When Ti4GeSi3 (P21/m) is calculated with r2SCAN (remark: may be too low, without LO-TO splitting), the highest phonon frequency is 464 cm-1.
When In2SeS2 (P-3m1) is calculated with r2SCAN+rVV10, the electron effective mass is 0.26 m_e.
When S on P's site in arsenopyrite-type RhP2 (P21/c) (site 4e at 0.34 0.62 0.13) is calculated with HSE06 (remark: further charges may be stable), the transition level above valence band (+1/0) is 0.78 eV and the transition level below conduction band (+1/0) is 0.04 eV.
We ran r2SCAN on PbRbFr2F6 (Fm-3m) and found that its energy above hull is 30 meV/atom, its density is 6.02 g/cm³ and its formation energy with spin-orbit coupling is -2.635 eV/atom.
When AlCo2Sc8 (C2/m) is calculated with r2SCAN, the largest spin moment within a sphere is 0.74 μB.
When L12 Pd3Fe (collinear AFM, moments changing sign from one (110) plane to the next) is calculated with PBEsol, the volume is 14 Å³/atom.
When Pb3La4 (I-43d) is calculated with r2SCAN, the states at the Fermi level per eV per atom of its element (La 5d) is 0.072, the states at the Fermi level per eV per atom of its element (La 4f) is 0.005, the states at the Fermi level per eV per atom of its element (Pb 6s) is 0.001 and the states at the Fermi level per eV per atom of its element (Pb 6p) is 0.009.
We ran r2SCAN with HSE06 band edges on an In_Y center in InScY2S6 (R3) (3a position (0, 0, 0.5), optimal growth conditions for forming this defect) and found that its formation energy with Fermi level at valence band top (charge +2) is -0.69 eV and its formation energy with Fermi level at valence band top (charge 0) is 0.06 eV.